First-principles data

Task: estimate the the Boltzmann equation for a metal (r2SCAN, scaled by Ziman's formula, with PBEsol's spin-orbit correction) result for Li₄Pd₃Pt [P6̄m2] (spin-orbit: if heavy).
Answer: ρ_ph(77 K) from Ziman's resistivity formula 0.61 μΩ·cm